{"formula": "C2LiNiO6", "sg": "R-3, rhombohedral", "xc": "r2SCAN meta-GGA", "conventional cell volume (hexagonal axes, 30 atoms) [Å³]": 265.4}
{"formula": "diindium pentatelluride", "sg": "Cc, monoclinic", "xc": "HSE06+D3", "conventional cell volume [Å³]": 915.0, "number of formula units Z": 4}